{"formula": "Ca4LaO(BO3)3", "sg": "#8", "case": "O-site vacancy (VO), site 2a at 0.17 0 0.08", "xc": "r2SCAN with HSE06 band edges", "(1-/2-) charge transition level above the VBM [eV]": 5.83, "(1-/2-) charge transition level below the CBM [eV]": 0.22}
{"formula": "hexagonal La2O3", "sg": "P-3m1", "case": "Sr on La's site next to a vacancy of La", "xc": "HSE06 hybrid DFT", "remark": "the host may rearrange around Sr_La–v_La(-2)", "(2-/4-) charge transition level above the VBM [eV]": 1.81, "(2-/4-) charge transition level below the CBM [eV]": 3.50}
{"formula": "MgAl2Se4", "sg": "R-3m", "case": "Li on Mg's site", "xc": "DD-RSH-CAM", "remark": "further charges may be stable", "(1+/0) charge transition level above the VBM [eV]": 0.16, "(1+/0) charge transition level below the CBM [eV]": 2.53, "(0/1-) charge transition level above the VBM [eV]": 0.69, "(0/1-) charge transition level below the CBM [eV]": 2.00}
{"formula": "AgAl3As2Se2", "sg": "#115", "case": "H interstitial (H_i)", "xc": "r2SCAN with HSE06 band edges", "(1+/1-) charge transition level above the VBM [eV]": 0.99, "(1+/1-) charge transition level below the CBM [eV]": 1.07}
{"formula": "monoclinic HfO2", "sg": "P21/c", "case": "Lu on Hf's site next to a vacancy of O", "xc": "r2SCAN meta-GGA", "remark": "at or just beyond a band edge in HSE06", "(2-/3-) charge transition level above the VBM [eV]": 4.95}
{"formula": "BaSiO3", "sg": "#166", "case": "native Ba interstitial (Ba_i)", "xc": "HSE06 hybrid DFT", "remark": "further charges may be stable", "(2+/0) charge transition level above the VBM [eV]": 3.18, "(2+/0) charge transition level below the CBM [eV]": 2.13}
{"formula": "Li2CN2", "sg": "#139", "case": "Zn atom occupying a Li lattice site (ZnLi)", "xc": "HSE06 hybrid DFT", "(1+/1-) charge transition level above the VBM [eV]": 3.69, "(1+/1-) charge transition level below the CBM [eV]": 1.20}
{"formula": "MgGa2SiAs4", "sg": "#121", "case": "Tm atom occupying a Mg lattice site (TmMg)", "xc": "HSE06 hybrid DFT", "remark": "4f levels left out", "(1+/0) charge transition level above the VBM [eV]": 1.54, "(1+/0) charge transition level below the CBM [eV]": 0.01}
{"formula": "stannite-type Cu2CdSiTe4", "case": "Mg atom occupying a Cu lattice site (MgCu)", "xc": "r2SCAN+rVV10 with HSE06 band edges", "(1+/0) charge transition level above the VBM [eV]": 1.27, "(1+/0) charge transition level below the CBM [eV]": 0.02}
{"formula": "LaYZn2As2O2", "sg": "#99", "case": "La-site vacancy (VLa)", "xc": "HSE06 hybrid DFT", "remark": "further charges may be stable", "(1+/3-) charge transition level above the VBM [eV]": 0.24, "(1+/3-) charge transition level below the CBM [eV]": 1.34}
{"formula": "Sc4SeS5", "sg": "#12", "case": "N atom occupying a S lattice site (NS), site 4i at 0.34 0 0.67", "xc": "r2SCAN with HSE06 band edges", "(1+/1-) charge transition level above the VBM [eV]": 0.56, "(1+/1-) charge transition level below the CBM [eV]": 0.43}
{"formula": "GaN", "case": "O-N pair (O_N–N_i)", "xc": "HSE06 hybrid DFT", "remark": "O_N–N_i(-2) has rearranged away from the named sites", "(0/2-) charge transition level above the VBM [eV]": 2.81, "(0/2-) charge transition level below the CBM [eV]": 0.38}
{"formula": "CaGa2Se4", "sg": "Fddd", "case": "Se vacancy, site 32h at 0.0 0.25 0.66", "xc": "DD-RSH-CAM", "remark": "further charges may be stable", "(2+/0) charge transition level above the VBM [eV]": 1.69, "(2+/0) charge transition level below the CBM [eV]": 1.85, "(0/1-) charge transition level above the VBM [eV]": 2.77, "(0/1-) charge transition level below the CBM [eV]": 0.76, "(1-/2-) charge transition level above the VBM [eV]": 2.89, "(1-/2-) charge transition level below the CBM [eV]": 0.64}
{"formula": "Ba2TeSe2", "sg": "#139", "case": "I atom occupying a Se lattice site (ISe)", "xc": "DD-RSH-CAM", "remark": "further charges may be stable", "(1+/1-) charge transition level above the VBM [eV]": 1.59, "(1+/1-) charge transition level below the CBM [eV]": 0.67}
{"formula": "KNbS2", "sg": "#194", "case": "N atom occupying a S lattice site (NS)", "xc": "r2SCAN with HSE06 band edges", "(0/1-) charge transition level above the VBM [eV]": 0.09, "(0/1-) charge transition level below the CBM [eV]": 1.20}
{"formula": "monoclinic Ga2O3", "case": "S-vacancy pair (SO–VO)", "xc": "HSE06 hybrid DFT", "(4+/2+) charge transition level above the VBM [eV]": 1.11, "(4+/2+) charge transition level below the CBM [eV]": 3.07, "(2+/0) charge transition level above the VBM [eV]": 2.99, "(2+/0) charge transition level below the CBM [eV]": 1.19}